Simulation summary

r2SCAN+rVV10 run on monoclinic Al₃SbO₆ (P2₁/m) finished: cell volume = 218.4 Å³, number of atoms in the cell = 20
r2SCAN run on trigonal Ni₂AlSi₂ (P3̄m1) finished: cell volume (5 atoms) = 62.55 Å³, volume per atom = 12.51 Å³
r2SCAN+rVV10 run on rhombohedral SrCd₃Br₈ (R3̄m) finished: cell volume (hexagonal axes, Z = 3) = 1104 Å³
SCAN+rVV10 run on orthorhombic Pt₆ZnGa (Cmmm) finished: cell volume = 230.8 Å³, number of atoms in the cell = 16